Within r2SCAN shifted to the HSE06 gap, Mg2 N4 Sc1 Ta1 (P2/m) is found to have a theoretical E_onset − E_g of 1.08 eV, a threshold energy for direct absorption of 10 per micrometer of 3.08 eV, a direct absorption coefficient at 589 nm of 0.67 per μm and a maximum theoretical PV efficiency for a 0.5-micrometer-thick absorber (direct absorption only) of 14.9 %. Within SCAN, Na1 P1 Zn1 (P6_3/mmc) is found to have a theoretical min. direct gap of 1.650 eV. HfRuGa2 (P21/m) was studied in r2SCAN, where its average imaginary part of the interband relative permittivity (800–2500 nm) equals 31. Br1 Cd1 S2 Sb1 (C2/m) was studied in r2SCAN, where its band center ε_3p − E_VBM of occupied S states equals -2.47 eV, its Br 4p orbital occupancy per atom equals 5.6 and its band center ε_4p − E_VBM of occupied Br states equals -1.83 eV. Within r2SCAN, La2B8O15 (P2/c) (at 600 K) is found to have a phononic part of the thermal conductivity for heat flow along the crystallographic a axis of 3.5 W m-1 K-1, a phonon thermal conductivity along b of 4.2 W m-1 K-1 and a κ_L along c of 4.3 W m-1 K-1. A (11-20)-oriented surface of Co1 Cu3 In6 (P3m1) (4.5 Å thick film) was studied in r2SCAN+rVV10 (remark: doubtful), where its DOS near E_F (about ±0.2 eV) equals 0.542 states/eV per atom. Within r2SCAN, Rh5SnAs (P4/mmm) is found to have an abs. cross section per particle volume (small sphere in water, 400–700 nm) of 13 μm²/μm³ and an abs. cross section per particle volume (small sphere in water, 700–1350 nm) of 4.7 μm²/μm³. Within r2SCAN, Na2Er2HfS6 (C2/m) is found to have a NN Hf–S separation of 2.56 angstrom, a NN Er–S separation of 2.69 angstrom and a NN Na–S separation of 2.88 angstrom. Pd3 Sn1 Te1 (Pmmn) was studied in r2SCAN+rVV10, where its reflectance at 450 nm equals 50 %, its reflectance at 550 nm equals 62 %, its reflectance at 633 nm equals 66 % and its reflectance at 650 nm equals 66 %. Within r2SCAN+SOC, holes in the valence band of Ag2 Cd1 Se2 Si1 Te2 (Fmm2) (remark: The undoped crystal's own electrons and holes change the coefficient by 10 μV/K or more up to 10¹⁸ per cm³ at 600 K and up to 10¹⁹ at 900 K, and the second set's often at heavier doping and lower temperature too. Those values, of which some even have their sign reversed, hang on the gap, and on giving electrons and holes the same relaxation time. r2SCAN usually makes a gap too narrow. HSE06 gives these bands a gap of 0.91 eV) is found to have a Seebeck coefficient at 300 K and a carrier concentration of 1e+18 cm⁻³ of 509 μV K⁻¹, a Seebeck coefficient at 300 K and a carrier concentration of 1e+19 cm⁻³ of 317 μV K⁻¹, a Seebeck coefficient at 300 K and a carrier concentration of 1e+20 cm⁻³ of 160 μV K⁻¹ and a Seebeck coefficient at 300 K and a carrier concentration of 1e+21 cm⁻³ of 54 μV K⁻¹. Within r2SCAN, Ba7Ta2Nb4O21 (R-3m) is found to have a spin polarisation of the current of 24 %. Within r2SCAN, Al1 Cs2 O12 U3 (R-3m) is found to have an ε_2^inter(0.5 eV) of 2.5, an ε_2^inter(0.75 eV) of 2.0, an ε_2^inter(1 eV) of 0.90, an ε_2^inter(1.25 eV) of 0.93, an ε_2^inter(1.5 eV) of 0.84 and an ε_2^inter(2 eV) of 0.33.